Computed values

SbFeO₂F₂ [C2/c, monoclinic]
functional: GGA-PBEsol
unit cell volume (24 atoms): 315.2 Å³

Rh2Te3 [R-3c]
functional: r²SCAN
unit-cell volume (hexagonal axes, Z = 6): 695.4 Å³

ordered Sn₀.₅Ge₀.₅Se₀.₅Te₀.₅ [Cc, monoclinic]
functional: MACE-MPA-0 (machine-learned potential)
conventional cell volume: 462.5 Å³
number of atoms in the cell: 16

InPb₃S₃Br [R3m, rhombohedral]
functional: r²SCAN+rVV10
unit cell volume (hexagonal axes): 679.2 Å³
number of formula units Z: 3